Calculated properties

| crystal | space group | case | method | result |
|---|---|---|---|---|
| Sc2MgAg2 | P4/mbm, No. 127 | - | r2SCAN | distance to the convex hull 8 meV atom⁻¹; cohesive energy E_c 3.31 eV per atom; N(E_F) 1.02 per eV per atom; γ_band 12.00 mJ/(mol K²); mass density 5.24 g cm⁻³ |
| HfNi2Si2 | I4/mmm, No. 139 | -1.5% [100] uniaxial strain | PBEsol+DMFT | electronic specific heat coefficient 5.700 mJ/(mol K²) |
| YNi2Zn3 | P6/mmm | - | PBEsol+DMFT | electronic specific heat coefficient 9.996 mJ/(mol K²) |
| CaIn5O8 | F-43m, No. 216 | - | r2SCAN | distance to the convex hull 56 meV atom⁻¹; cohesive energy E_c 4.59 eV per atom; N(E_F) 0.09 per eV per atom; γ_band 3.1 mJ/(mol K²); mass density 6.18 g cm⁻³ |
| K3Sc2PaS6 | C2/m, No. 12 | - | r2SCAN | distance to the convex hull 34 meV atom⁻¹; cohesive energy E_c 4.82 eV per atom; N(E_F) 0.47 per eV per atom; γ_band 13.4 mJ/(mol K²); mass density 3.60 g cm⁻³; formation enthalpy with spin-orbit coupling -1.923 eV per atom |
| Hf5RhIr4 | P4/mmm, No. 123 | in the Hf5RhCo4 lattice | PBEsol+DMFT | electronic specific heat coefficient 21.46 mJ/(mol K²) |
| Ba4GaSi3 | Pmm2, No. 25 | - | r2SCAN | distance to the convex hull 14 meV atom⁻¹; cohesive energy E_c 3.64 eV per atom; N(E_F) 0.36 per eV per atom; γ_band 6.72 mJ/(mol K²); mass density 4.47 g cm⁻³ |
| GaPSe3S | P1, No. 1 | - | r2SCAN+rVV10 | phonon entropy S_ph(50 K) 28.2 J/(mol K); phonon entropy S_ph(100 K) 73.8 J/(mol K); phonon entropy S_ph(200 K) 146.4 J/(mol K); phonon entropy S_ph(298 K) 197.4 J/(mol K); phonon entropy S_ph(600 K) 295.8 J/(mol K); phonon entropy S_ph(1000 K) 370.8 J/(mol K) |
| Na7Ba14CaN6 | R-3c, No. 167 | - | r2SCAN+rVV10 | distance to the convex hull 0.0 meV atom⁻¹; cohesive energy E_c 2.97 eV per atom; N(E_F) 0.39 per eV per atom; γ_band 26.0 mJ/(mol K²); mass density 3.15 g cm⁻³ |
| Co2NiSn | P4/mmm | on the lattice of Co2NiGa | PBEsol+DMFT | electronic specific heat coefficient 37.108 mJ/(mol K²) |
| YSc12In3 | P4/mmm | - | r2SCAN | distance to the convex hull 54 meV atom⁻¹; cohesive energy E_c 3.96 eV per atom; N(E_F) 0.75 per eV per atom; γ_band 28.5 mJ/(mol K²); mass density 4.18 g cm⁻³ |
| LiTi2Br8 | C2/m, No. 12 | - | r2SCAN+U+rVV10 | distance to the convex hull 117 meV atom⁻¹; N(E_F) 0.46 per eV per atom; γ_band 12.0 mJ/(mol K²); mass density 3.52 g cm⁻³ |